{"compound": "A-site-ordered perovskite LuCu3Fe4O12", "method": "r2SCAN+U", "conventional cell volume (40 atoms) [Å³]": 397.2}
{"compound": "tetragonal ZrCoZn5", "space_group": "No. 123", "method": "MACE-MPA-0 (machine-learned potential)", "unit cell volume [Å³]": 114.0, "number of formula units Z": 1}
{"compound": "Cs2VO3F", "space_group": "Cm", "method": "r2SCAN+rVV10", "unit cell volume (Z = 2) [Å³]": 293.6, "volume per atom [Å³]": 20.97}
{"compound": "cubic Tb3Pd3Sb4", "space_group": "No. 220", "method": "DFT (r2SCAN)", "cell volume (Z = 4) [Å³]": 934.0, "volume per atom [Å³]": 23.35}
{"compound": "orthorhombic GeBrF", "space_group": "No. 62", "method": "r2SCAN+rVV10", "cell volume V [Å³]": 269.3, "number of atoms in the cell": 12}
{"compound": "RaCaScBiO6", "space_group": "F-43m", "method": "hybrid DFT (HSE06)", "cell volume V (Z = 4) [Å³]": 574.4}
{"compound": "hexagonal perovskite Ba5Ta4O15", "method": "DFT (r2SCAN)", "volume of the conventional unit cell [Å³]": 345.1, "number of atoms in the cell": 24, "volume per atom [Å³]": 14.38}
{"compound": "trigonal MoRu", "space_group": "No. 164", "method": "SevenNet-l3i5 (machine-learned potential)", "volume of the unit cell (Z = 4) [Å³]": 121.9, "volume per atom [Å³]": 15.23}
{"compound": "CoNiAl2", "space_group": "P4/mmm", "method": "MACE-MPA-0 (machine-learned potential)", "conventional cell volume (Z = 1) [Å³]": 47.20}
{"compound": "MnTiSiO5", "space_group": "P-1", "method": "r2SCAN+U", "conventional cell volume [Å³]": 184.0, "number of atoms in the cell": 16}
{"compound": "TiZr2Pt", "space_group": "Ama2", "method": "DFT (r2SCAN)", "unit-cell volume [Å³]": 299.9, "number of atoms in the cell": 16, "volume per atom [Å³]": 18.74}
{"compound": "rhombohedral Li3VS3Se", "space_group": "No. 160", "method": "vdW-DF3-opt1", "volume of the unit cell (hexagonal axes) [Å³]": 610.4, "number of formula units Z": 3}
{"compound": "hexagonal W3SnS8", "space_group": "No. 187", "method": "PBE+D3(BJ)", "volume of the unit cell [Å³]": 221.2, "number of formula units Z": 1}
{"compound": "BaSrTe2", "space_group": "P4/mmm", "method": "WC", "unit cell volume [Å³]": 157.4, "number of formula units Z": 1}
{"compound": "tetragonal Hf2Au3Li", "space_group": "No. 99", "method": "DFT-LDA", "unit cell volume [Å³]": 101.7, "number of atoms in the cell": 6, "volume per atom [Å³]": 16.95}
{"compound": "monoclinic YSc2Mg12Si", "space_group": "No. 11", "method": "DFT (r2SCAN)", "volume of the unit cell [Å³]": 743.4, "number of formula units Z": 2}